First-principles data

CsLa3Al2Si2Te2 in R-3m, rhombohedral by r²SCAN+rVV10 -> volume of the conventional unit cell (hexagonal axes) 890.7 Å³, number of atoms in the cell 30, volume per atom 29.69 Å³
CoNiGe4 in P4/mmm, tetragonal by GGA-PBE -> unit-cell volume (6 atoms) 92.85 Å³
Cs2MgSn in Cmcm by PET-OMat-S (machine-learned potential) -> volume of the conventional unit cell 778.9 Å³, number of formula units Z 4, volume per atom 48.68 Å³
Sr2La2NiO7 in C2, monoclinic by HSEsol -> volume of the conventional unit cell (24 atoms) 316.1 Å³, volume per atom 13.17 Å³
neodymium aluminum oxide (NdAlO3) in R-3c, rhombohedral by revPBE+D3 -> cell volume (hexagonal axes, Z = 6) 319.5 Å³, volume per atom 10.65 Å³
LiTaCoGa in F-43m by GGA-PBE -> cell volume V (16 atoms) 222.6 Å³
Cd2Zn3S2Te3 in R3m, rhombohedral by r²SCAN -> unit cell volume (hexagonal axes) 818.0 Å³, number of formula units Z 3
MgAuIn in F-43m, cubic by r²SCAN -> conventional cell volume (12 atoms) 268.6 Å³
MgSiO3 in R32 by MS0 -> cell volume V (hexagonal axes, Z = 6) 259.8 Å³, volume per atom 8.661 Å³
ScAlGe in I4/mmm by GGA-PBEsol -> unit cell volume (12 atoms) 210.6 Å³
TiMoHfO9 in P4mm, tetragonal by r²SCAN -> unit-cell volume (Z = 1) 180.7 Å³
La3Co2NbO9 in P2_1/c, monoclinic by r²SCAN+U -> volume of the conventional unit cell 770.4 Å³, number of atoms in the cell 60
TeSe3O8 in C2, monoclinic by r²SCAN -> unit cell volume 343.0 Å³, number of formula units Z 2
TlB6 in Pm-3m, cubic by r²SCAN -> unit cell volume (Z = 1) 76.30 Å³
HfZr2N in Cmmm, orthorhombic by SevenNet-l3i5 (machine-learned potential) -> unit cell volume (Z = 2) 146.1 Å³
Ti6Co2Pd in Immm, orthorhombic by r²SCAN -> unit cell volume 555.8 Å³, number of atoms in the cell 36
Lu2YSc3O9 in P3m1, trigonal by GGA-PBEsol -> volume of the unit cell (15 atoms) 177.6 Å³
CaGaN in P4/nmm, tetragonal by optB88-vdW -> cell volume (Z = 2) 97.24 Å³
TaMo2N in C2/m, monoclinic by MACE-MPA-0 (machine-learned potential) -> conventional cell volume (8 atoms) 108.5 Å³, volume per atom 13.56 Å³
Ca3NiVO6 in R-3c, rhombohedral by GGA-PBEsol (remark: doubtful) -> volume of the conventional unit cell (hexagonal axes) 752.0 Å³, number of formula units Z 6, volume per atom 11.39 Å³
Zr16GaSi7 in I422 by r²SCAN -> unit cell volume 937.4 Å³, number of formula units Z 2
thortveitite-type cadmium pyrovanadate by GGA-PBEsol -> unit cell volume (Z = 2) 310.0 Å³
Co5Pt4 in I4/mmm, tetragonal by MACE-MPA-0 (machine-learned potential) -> unit cell volume 239.0 Å³, number of atoms in the cell 18
Ta5Cr in C2/m by GGA-PBEsol -> unit cell volume (12 atoms) 199.6 Å³, volume per atom 16.63 Å³